Computed values

Calculations on AgCrMnS₄ (Imma, No. 74) with r2SCAN yield an isochoric molar heat capacity at 50 K of 32.2 J/(mol K), an isochoric molar heat capacity at 100 K of 82.6 J/(mol K), an isochoric molar heat capacity at 200 K of 137.9 J/(mol K), an isochoric molar heat capacity at 298 K of 156.1 J/(mol K), an isochoric molar heat capacity at 600 K of 169.4 J/(mol K) and an isochoric molar heat capacity at 1000 K of 172.9 J/(mol K). Calculations on Mn₃Sc₂Si₄ (P2₁/c, No. 14) with r2SCAN yield a distance to the convex hull of 9 meV per atom, an atomisation energy per atom of 4.63 eV/atom, a density of states at the Fermi level of 0.46 per eV per atom, a Sommerfeld constant without mass enhancement of 9.81 mJ/(mol K²) and a crystallographic density Dx of 4.66 g/cm³. Calculations on Ba₂Rh₄Sb₃Sn (P-4m2, No. 115) with r2SCAN yield a distance to the convex hull of 31 meV per atom, an atomisation energy per atom of 4.43 eV/atom, a density of states at the Fermi level of 0.60 per eV per atom, a Sommerfeld constant without mass enhancement of 14.2 mJ/(mol K²), a crystallographic density Dx of 8.39 g/cm³ and a formation energy with SOC of -0.749 eV/atom. With r2SCAN+DMFT at 600 K with a fixed double counting, we obtain for Y2NiZn16 (R3m) a magnetic-ion PDOS normalized to the total DOS at the poorer DMFT gap edge (0 when the gap is absent or determined by a wide band) of 0.00 % and an electronic heat capacity coefficient by DMFT of 15 mJ/(mol K²).